Simulation summary

1. orthorhombic HfScGe₂ in Amm2, #38, (001) surface, terminated by Ge over Sc: r2SCAN vacuum work function 4.63 eV
2. trigonal PtCo₂ in P-3m1, #164: r2SCAN V/N 12.6 Å³/atom
3. 4H-SiC in P63mc, K on Si's site, site 2a at 0 0 0: HSE06 luminescence band width at 300 K for capture of a hole by the defect with charge -1 0.33 eV
4. zinc-blende manganese(II) telluride: HSE06+D3 magnetization M 0.00 μB/atom